compound	space group	theory	second-order elastic constant C11 [GPa]	second-order elastic constant C12 [GPa]	second-order elastic constant C13 [GPa]	second-order elastic constant C33 [GPa]	second-order elastic constant C44 [GPa]	second-order elastic constant C66 [GPa]
La2Cu3AgGa4	P-4m2, #115	DFT (r2SCAN)	148	44.1	78.2	118	48.1	29.2